Calculated properties

We ran r2SCAN+rVV10 on C4H6AuClN2 [#2] and found that its number of electrons in occupied 1s states per H atom is 0.7, its centre of gravity of the occupied H 1s states with respect to the top of the valence band is -6.83 eV, its number of electrons in occupied 3p states per Cl atom is 5.6 and its centre of gravity of the occupied Cl 3p states with respect to the top of the valence band is -2.57 eV.
We ran r2SCAN+rVV10 on C13H13OP [Pc] and found that its number of electrons in occupied 2p states per O atom is 5.0 and its centre of gravity of the occupied O 2p states with respect to the top of the valence band is -2.14 eV.
We ran r2SCAN on Ni4In [I4/m] and found that its number of electrons in occupied 3d states per Ni atom is 8.9, its normalized first moment of the occupied Ni 3d projected density of states about E_F is -1.86 eV, its number of electrons in occupied 5s states per In atom is 1.3, its normalized first moment of the occupied In 5s projected density of states about E_F is -6.94 eV, its number of electrons in occupied 5p states per In atom is 2.6 and its normalized first moment of the occupied In 5p projected density of states about E_F is -3.93 eV.
When ordered Ge0.4375Si0.5625 [#6] is calculated with r2SCAN, the number of electrons in occupied 4s states per Ge atom is 1.3, the centre of gravity of the occupied Ge 4s states with respect to the top of the valence band is -9.36 eV, the number of electrons in occupied 4p states per Ge atom is 2.8, the centre of gravity of the occupied Ge 4p states with respect to the top of the valence band is -3.69 eV, the number of electrons in occupied 3p states per Si atom is 2.7 and the centre of gravity of the occupied Si 3p states with respect to the top of the valence band is -3.89 eV.
When Y3Pd2Ga9 [#71] is calculated with r2SCAN, the number of electrons in occupied 4p states per Ga atom is 2.2 and the normalized first moment of the occupied Ga 4p projected density of states about E_F is -3.86 eV.
When alpha-La(IO3)3 is calculated with r2SCAN, the number of electrons in occupied 5d states per La atom is 1.1, the centre of gravity of the occupied La 5d states with respect to the top of the valence band is -3.26 eV, the number of electrons in occupied 4f states per La atom is 0.2, the centre of gravity of the occupied La 4f states with respect to the top of the valence band is -2.14 eV, the number of electrons in occupied 5p states per I atom is 2.2 and the centre of gravity of the occupied I 5p states with respect to the top of the valence band is -5.03 eV.
When K3NaO(NO2)2 [#71] is calculated with r2SCAN, the number of electrons in occupied 3p states per K atom is 6.0, the centre of gravity of the occupied K 3p states with respect to the top of the valence band is -13.81 eV, the number of electrons in occupied 2p states per N atom is 2.5, the centre of gravity of the occupied N 2p states with respect to the top of the valence band is -8.26 eV, the number of electrons in occupied 2p states per O atom is 4.4 and the centre of gravity of the occupied O 2p states with respect to the top of the valence band is -4.23 eV.
When TbNiIn2 [#63] is calculated with r2SCAN, the number of electrons in occupied 5d states per Tb atom is 2.2, the normalized first moment of the occupied Tb 5d projected density of states about E_F is -2.21 eV, the number of electrons in occupied 3d states per Ni atom is 8.9, the normalized first moment of the occupied Ni 3d projected density of states about E_F is -1.69 eV, the number of electrons in occupied 5s states per In atom is 1.1 and the normalized first moment of the occupied In 5s projected density of states about E_F is -6.01 eV.